Computed values

Calculations on Cu5PSe4Cl2 (Amm2) with hybrid DFT (HSE06) yield a theoretical least direct gap of 1.87 eV and a theoretical band gap with spin-orbit coupling of 1.84 eV. Calculations on monolayer Bi₂Se₃ supported on PdTe₂ with r²SCAN+rVV10 yield a unrelaxed work of separation of 0.324 J/m², a spacing of 3.05 Å, a work function of the contact of 4.79 eV and a change of vacuum level on adding the sheet of 0.0662 eV. With DFT (r2SCAN), we obtain for LuCu₃Al₂ (Cmmm, #65) a quadrupole coupling size (Al) of 3.10 MHz and a highest NQR line (Al) of 0.927 MHz. Calculations on a La vacancy defect (Vac_La) in SrLaInO₄ (Pca2₁, #29) with r²SCAN with HSE06 band edges yield a unpaired electrons (charge +3) of 0.00, a unpaired electrons (charge +1) of 0.00, a unpaired electrons (charge 0) of 1, a unpaired electrons (charge -1) of 0.00, a unpaired electrons (charge -2) of 1 and a unpaired electrons (charge -3) of 0.00. Calculations on MnGa₂Al₆ (P6̄2m, #189) (+1% uniaxial strain along [0001]) with BLYP yield a theoretical band gap of 0.00 eV. With DFT (r2SCAN), we obtain for Ti₄AsPN₂ (P6̄m2, #187) a nearest neighbours (Ti–N) of 2.13 Å, a nearest neighbours (Ti–P) of 2.49 Å and a nearest neighbours (Ti–As) of 2.59 Å. With HSE06 + spin-orbit coupling, we obtain for n-type carriers in TlScS₂ (P6₃/mmc, #194) a highest power factor over relaxation time (300 K) of 22 ×10¹⁰ W/(m K² s), a highest power factor over relaxation time (600 K) of 40 ×10¹⁰ W/(m K² s) and a highest power factor over relaxation time (900 K) of 58 ×10¹⁰ W/(m K² s). Calculations on substitutional N adjacent to substitutional B (N_Si–B_Si) in elemental silicon-I with DFT (r2SCAN) yield a transition level above valence band (0/-1) of 0.66 eV. With DFT (r2SCAN), we obtain for Ag₃In(AsO₄)₂ (C2/m, #12) a bulk modulus of 98 GPa. When MoC (P63/mmc) is measured, a = 2.932, c = 10.97 Å (γ', TiAs type, 298 K). With AM05, we obtain for gamma'-molybdenum monocarbide (P6₃/mmc, #194) a lattice constant a of 2.978 Å and a lattice constant c of 10.620 Å. With DFT (r2SCAN), we obtain for Ti₃Nb (I4/mmm, #139) a net magnetic moment of 0.24 μB/atom. Calculations on LiMnTiF₆ (P321, #150) with r²SCAN+U and HSE06 (remark: has imaginary modes) yield an electronic permittivity of 2.31, a refractive index of 1.52, a birefringence of 0.002, a reflectance below the gap of 0.043, an electronic polarisability of 7.55 Å³ per formula unit and a highest polar longitudinal frequency of 629 cm-1. Calculations on tetragonal Pd₄S(001) deposited on orthorhombic NiSi(001) with r²SCAN+rVV10 yield a work of separation of 4.27 J/m², a shortest distance across of 2.27 Å and a contact potential of 0.11 eV. With DFT (r2SCAN), we obtain for Hf₂NiPd₃ (P4mm, #99) an interband ε2 (0.5 eV) of 35, an interband ε2 (0.75 eV) of 29, an interband ε2 (1 eV) of 22, an interband ε2 (1.25 eV) of 14, an interband ε2 (1.5 eV) of 11 and an interband ε2 (2 eV) of 10. Calculations on Ni₄FeS₄ (I4̄2m, #121) with DFT (r2SCAN) yield an absorption of a small sphere in water (400 to 700 nm) of 31 μm²/μm³ and an absorption of a small sphere in water (700 to 1350 nm) of 6.4 μm²/μm³. Calculations on rocksaline MgMoN₂ (at 600 K) with DFT (r2SCAN) yield a median free path (heat carriers) of 32 nm, a median speed (heat carriers) of 4.9 km/s and a median lifetime (heat carriers) of 6.5 ps. With hybrid DFT (HSE06), we obtain for VSn2PtS8 (P2/m) (-3.6% uniaxial strain along [100], other dimensions held) (remark: doubtful: the cells may be in different spin or electronic states, so their differences needn't come from the stated change) a net magnetic moment of 0.08 μB/atom. With DFT (PBEsol), we obtain for ThMgAl₄₄Si₁₄ (P4/m, #83) a net magnetic moment of 0.00 μB/atom. With hybrid DFT (HSE06), we obtain for a substitutional Ag impurity at the Mg site (Ag_Mg) in MgCd₃Po₄ (I4̄2m, #121) (1 in 4) a theoretical widest gap near the Fermi level of 0.221 eV and a largest spin moment on one atom of 0.050 μB. With DFT (r2SCAN), we obtain for CaNiGe (Pnma, #62) a density of 5.33 g/cm³, an energy above competing phases of 47 meV/atom, a cohesive energy of 4.08 eV/atom and a states at Fermi level of 0.63 per eV per atom. Calculations on CaInSi(0001) (P3m1, #156) with DFT (r2SCAN) yield a surface energy of 0.65 J/m2. With r²SCAN+rVV10, we obtain for amorphous (TiO₂)₀.₈₈₃(Ta₂O₅)₀.₁₁₇ (remark: a learned potential made the glass; this method failed its lab check; its conductivities tend to be low) a Allen-Feldman thermal conductivity (600 K) of 1.26 W/(m K). With r²SCAN + spin-orbit coupling, we obtain for NaFeAlH₆ (P312, #149) a valence spin splitting of 77 meV and a conduction spin splitting of 28 meV. Calculations on VMnRuGa (P4mm, #99) with DFT (r2SCAN) yield a wavelength (dip in reflectance) of 480 nm and a reflectance (dip in reflectance) of 52 %. Calculations on Mo3CoB3 (Cmcm) with DFT (r2SCAN) yield a colour CIELAB (L*) of 81, a colour CIELAB (a*) of 0.00, a colour CIELAB (b*) of 7 and a colour CIELAB (C*) of 7. With r²SCAN+rVV10, we obtain for RaBrF (P4/nmm) a field gradient Vzz (Ra) of 7.33 ×10²¹ V/m², a field gradient's asymmetry (Ra) of 0.00, a field gradient Vzz (Br) of -1.42 ×10²¹ V/m², a field gradient's asymmetry (Br) of 0.00, a quadrupole coupling size (Br) of 10.6 MHz and a highest NQR line (Br) of 5.31 MHz. With PET-OMAD-S (machine-learned potential), we obtain for Mg₂HgP₂ (P3m1, #156) a formation energy of -0.36 eV/atom. With r²SCAN with HSE06 band edges, we obtain for Ni on Zr's site in Sr2Zr3O8 (C2/m) (site 4h at 0 0.26 0.5, in the growth that favours it most) (remark: further charges may be stable) a formation energy with Fermi level at valence band top (charge -1) of 3.87 eV and a formation energy with Fermi level at valence band top (charge -2) of 6.41 eV. With r²SCAN+rVV10, we obtain for K₂CeU₂Se₆ (C2/m, #12) a sizes of spin moments (with spin-orbit coupling, Ce) of 1.03 μB, a sizes of spin moments (with spin-orbit coupling, U) of 2.21 μB and a net spin moment (with spin-orbit coupling) of 5.76 μB per formula unit. Calculations on amorphous (Al₂O₃)₀.₄₂₆(SiO₂)₀.₃₆₈(TiO₂)₀.₁₆₂(La₂O₃)₀.₀₄₄ with r²SCAN+rVV10 (remark: a learned potential made the glass) yield a harmonic heat capacity (500 K) of 0.879 J/(g K) and a harmonic heat capacity (600 K) of 0.926 J/(g K). With r²SCAN+rVV10, we obtain for Tb₇RhI₁₂ (R3̄, #148) an elastic constant (C15) of -0.8 GPa. With DFT (r2SCAN), we obtain for LaPtSn₂ (Immm, #71) a states at Fermi level with spin-orbit coupling of 0.36 per eV per atom.